DFT (r2SCAN) predicts that Mn$_{2}$Pd$_{8}$Al intermetallic (C2/m) has a calculated band gap of 0.0 eV.

PBEsol+SOC predicts that HfTi$_{7}$N$_{8}$ (hafnium titanium nitride) (Fm$\bar{3}$m) has a highest phonon energy of 83 meV.

DFT (r2SCAN) predicts that Ba$_{2}$PdZn$_{4}$Ge$_{3}$ (barium palladium zinc germanide) (P$\bar{4}$m2) has a states at the Fermi level of 0.26 per eV per atom.

DFT (r2SCAN) predicts that Zn$_{2}$CuAsO$_{6}$ (C2/c) has an elastic constant (C11) of 243 GPa, an elastic constant (C12) of 113 GPa, an elastic constant (C13) of 99.5 GPa, an elastic constant (C22) of 329 GPa, an elastic constant (C23) of 119 GPa and an elastic constant (C33) of 281 GPa.

DFT (r2SCAN) gives Dy2OS2 (Pnma) an electron density of states mass of 0.62 m_e, an effective density of conduction states at 300 K of 1.2e+19 per cm³, a distance to the next conduction band of 0.05 eV, a hole mass of 1.5 m_e, a hole density of states mass of 1.6 m_e and an effective density of valence states at 300 K of 5.3e+19 per cm³.

DFT (r2SCAN) predicts that Hf2NiZn3 (Pmm2) has a reflectance (450 nm) of 47 %, a reflectance (550 nm) of 48 %, a reflectance (633 nm) of 52 % and a reflectance (650 nm) of 52 %.

r²SCAN+rVV10 predicts that PaH$_{2}$Cl$_{2}$ (R$\bar{3}$m) has a calculated whole band gap of the insulating spin of 3.24 eV.

DFT (r2SCAN) predicts that Ti$_{2}$NiZn intermetallic (P4mm) has an electrons per atom (filled shells, Ti 3d) of 3.0, a band centre from the Fermi level (filled shells, Ti 3d) of -1.46 eV, an electrons per atom (filled shells, Ni 3d) of 8.9, a band centre from the Fermi level (filled shells, Ni 3d) of -2.13 eV, an electrons per atom (filled shells, Zn 3d) of 9.9 and a band centre from the Fermi level (filled shells, Zn 3d) of -7.47 eV.

isotropic Eliashberg theory in r²SCAN predicts that Zr$_{2}$Nb$_{2}$C$_{3}$ (zirconium niobium carbide) (C2/m) has a superconducting temperature by isotropic Eliashberg theory of 0.0 K.

DFT (PBEsol) gives Na$_{2}$Sb$_{2}$STe$_{2}$Se (P1) a lowest optical phonon at the zone centre (negative if imaginary) of 39.48 cm⁻¹.

DFT (r2SCAN) predicts that BaSrMg4Ag6 (P6/mmm) has a lattice constant a of 6.037 Å, a lattice constant c of 8.882 Å, a density of 5.742 g/cm³, a mean distance to the nearest neighbour of 2.926 Å, a shortest distance from Mg to its first shell of neighbours of 2.808 Å and a longest distance from Mg to its first shell of neighbours of 2.838 Å.

r²SCAN+rVV10 predicts that 1L-SnSe in contact with Co(0001) (remark: the sheet didn't stay whole) has a unrelaxed work of separation of 2.72 J/m², a work function of the contact of 5.11 eV and a change of vacuum level on adding the sheet of -0.0491 eV.

r²SCAN+rVV10 gives P63/mmc Nb2GaC(0001) on P-3m1 SrMg2As2(10-11) a shortest distance across of 2.58 Å and an interface dipole of 2.32 eV.

DFT (r2SCAN) predicts that the (001) surface of MnP-type NiSi (Pnma) (ending in Si over Ni) has a tensile surface stress averaged over directions of 0.3 N/m.

HSE06+BSE predicts that magnesium hexafluorogermanate (P$\bar{3}$1c) has a binding energy of the lowest direct exciton of 2.586 eV, an energy of the lowest bright exciton of 6.435 eV, an onset of strong absorption (10 per μm) of 6.304 eV, a reflectance at 589 nm of 3.868 % and a refractive index at 589 nm of 1.490.

DFT (r2SCAN) predicts that La$_{3}$Mg$_{2}$Ge$_{4}$ (lanthanum magnesium germanide) (C2/m) has an interband ε2 (3 eV) of 17 and an interband ε2 (5 eV) of 7.8.

r²SCAN+U predicts that ScPuF$_{6}$ (scandium plutonium fluoride) (Fm$\bar{3}$m) has a calculated band gap of 2.2 eV.

optB88-vdW predicts that bismuth monosulfide (P$\bar{3}$m1) (remark: doubtful: it includes the strain energy of another functional's geometry) has an energy of formation of -0.4 eV per atom.

DFT (r2SCAN) gives SrGeS$_{2}$ (Pm) a volume of 24 Å³ per atom.

r²SCAN+rVV10 gives glassy Ge$_{5}$Te$_{85}$Se$_{10}$ (remark: a learned potential made the glass; its conductivities tend to be high) a Cahill-Pohl minimum thermal conductivity at 300 K of 0.22 W/(m K), a Cahill-Pohl minimum thermal conductivity at high temperature of 0.22 W/(m K), a longitudinal speed of sound of 2.13 km/s and a transverse speed of sound of 1.12 km/s.

r²SCAN with HSE06's shift predicts that glassy In$_{17}$Si$_{6}$Sb$_{20}$Se$_{57}$ (remark: a learned potential made the glass) has a refractive index at 1550 nm of 3.109.

hybrid DFT (HSE06) gives the (110) surface of Bi(TeO3)I (P21/c) (ending in O over O (out of TeO2), Te, TeO (out of TeO2) and O, from the bulk band edges) a surface ionization energy of 6.3 eV.

EAM (force field) predicts that TaW$_{2}$Ti intermetallic (Imm2) has a shear modulus (Hill average) of 97.40 GPa, a Young's modulus (Hill average) of 252.5 GPa, a Poisson's ratio (Hill average) of 0.296, a longitudinal speed of sound in a polycrystal of 4.773 km/s, a transverse speed of sound in a polycrystal of 2.568 km/s and an elastic Debye temperature of 333.5 K.

DFT (r2SCAN) gives Na3SbO3 (I-43m) a volume of 15 Å³ per atom.

DFT (r2SCAN) gives La$_{3}$MgNi$_{3}$ intermetallic (Cmcm) a width of hyperbolic range of 0.00 eV and a mean interband ε2 from 800 to 2500 nm of 41.

DFT (r2SCAN) predicts that RbAuF$_{2}$ (rubidium gold fluoride) (P6$_{3}$/mmc) has an electron density of states mass of 1.2 m_e, an effective density of conduction states at 300 K of 3.4e+19 per cm³, a distance to the next conduction band of 0.49 eV, a hole mass of 3.3 m_e, a hole density of states mass of 12 m_e and an effective density of valence states at 300 K of 1.1e+21 per cm³.

r²SCAN+rVV10 with HSE06 band edges gives Sb$_{Y}$ in YSbSe$_{3}$ (P2$_{1}$/m) (defect formation energy minimized over growth conditions) (remark: further charges may be stable) a formation energy with Fermi level at valence band top (charge 0) of 0.01 eV.

DFT (r2SCAN) predicts that Mg$_{2}$RuZn$_{3}$ intermetallic (R$\bar{3}$m) has a reflectance (450 nm) of 54 %, a reflectance (550 nm) of 48 %, a reflectance (633 nm) of 47 % and a reflectance (650 nm) of 47 %.

r²SCAN+rVV10 gives ScPuBr4 (P-1) a mean Bader basin volume (Sc) of 13.4 Å³, a mean Bader basin volume (Pu) of 23.4 Å³ and a mean Bader basin volume (Br) of 35.5 Å³.

SOGGA predicts that HfW$_{2}$TaC$_{4}$ (hafnium tungsten tantalum carbide) (C2/m) has a density of states within about 0.2 eV of the Fermi level of 0.260 states/eV per atom.

rMS-RPBEl predicts that V$_{Au}^{×}$ (5-fold site) in Y$_{2}$Au$_{3}$AgGa$_{4}$ intermetallic (P$\bar{4}$m2) (periodic cell with 30 atoms) has a density of states within about 0.4 eV of the Fermi level of 0.471 states/eV per atom.

DD-RSH-CAM gives Sc$_{La}$ in orthorhombic lanthanum scandium oxide a transition level above valence band (+2/+1) of 1.33 eV, a transition level below conduction band (+2/+1) of 5.89 eV, a transition level above valence band (+1/0) of 1.45 eV, a transition level below conduction band (+1/0) of 5.77 eV, a transition level above valence band (0/-1) of 6.28 eV and a transition level below conduction band (0/-1) of 0.94 eV.